DFT results

Task: estimate the r2SCAN result for IrPd₃Ge₄ in Pm.
Answer: ε1 at 633 nm 5.5 and ε2 at 633 nm 21

Task: estimate the r2SCAN result for TaW₇ in P4/mmm.
Answer: elastic tensor component C11 492 GPa, elastic tensor component C12 228 GPa, elastic tensor component C13 195 GPa, elastic tensor component C33 526 GPa, elastic tensor component C44 135 GPa and elastic tensor component C66 166 GPa

Q: What does r2SCAN give for Bi₂CuPtO₆ in P2₁/c (at 600 K)?
A: The frequency below which phonons contribute 50% of κL in 100 nm grains is 49 cm⁻¹ and the frequency below which phonons contribute 90% of κL in 100 nm grains is 164 cm⁻¹.

Task: estimate the r2SCAN result for V2PdPt in Cmmm.
Answer: perceptual lightness L* 81, CIELAB a* (+ red, − green) 1, color parameter b* -1 and CIE 1976 a,b chroma 2